Computed values

compound; symmetry; theory; remark; result
Li3Cu3SeS2; No. 63; r2SCAN+rVV10; -; magnetic moment per formula unit 0.00 μB
InHf3Se6; P-31m; r2SCAN+rVV10; -; magnetic moment per formula unit 0.00 μB
Na2CuF4; P21/c; mBJ; -; net moment 1.00 μB per formula unit
delafossite CuInO2; No. 166; r²SCAN; -; total magnetic moment 0.00 μB/formula unit
NaAgSnS3; No. 9; r²SCAN; -; total magnetic moment 0.00 μB/formula unit
YMnGe2; No. 65; r²SCAN; -; magnetic moment 3.55 μB per formula unit
Mg14AgIn; P4/mmm; r²SCAN; -; net magnetic moment per formula unit 0.00 μB
Ti3MoGa2; No. 164; r²SCAN; -; net moment 0.00 μB per formula unit
HfTaWSb; No. 63; r2SCAN+rVV10; -; net magnetic moment 0.00 μB per formula unit
BaMnBr6; No. 15; r2SCAN+U+rVV10; -; magnetic moment 3.00 μB per formula unit
AlRhO3; No. 194; r²SCAN; -; net magnetic moment per formula unit 0.00 μB
Fe3GaO6; No. 206; r2SCAN+U; -; total magnetic moment 0.00 μB per formula unit
Cu2TiSe3; C2/m; r2SCANh; -; total spin moment 0.00 μB/formula unit
Pt2Sb; No. 140; r²SCAN; -; magnetic moment per formula unit 0.00 μB
NaTcCl5; C2/c; r2SCAN+rVV10; -; magnetic moment 0.00 μB/formula unit
CsRb3Zn2O4; No. 8; r²SCAN; -; magnetic moment 0.00 μB/formula unit
NiLi2Mn2O6; R3; TM; another spin order may be lower; magnetic moment 2.00 μB per formula unit
La2FeSn4; No. 38; r²SCAN; -; magnetic moment 0.00 μB per formula unit
Mg3TeO6; Ia-3; HSE; -; total spin moment 0.00 μB per formula unit
Ta3Nb3Te8; No. 174; optB88-vdW; -; net magnetic moment 0.00 μB per formula unit
NaLiZn2P2; P63mc; r2SCAN+rVV10; -; magnetic moment 0.00 μB/formula unit
Zn3In2O6; No. 160; r²SCAN; -; magnetic moment 0.00 μB/formula unit
Ni13Ir2O16; No. 166; r2SCAN+U; -; net magnetic moment 2.00 μB per formula unit
double perovskite Pb2FeMoO6; -; GGA-PBEsol; -; total magnetic moment 4.0 μB per formula unit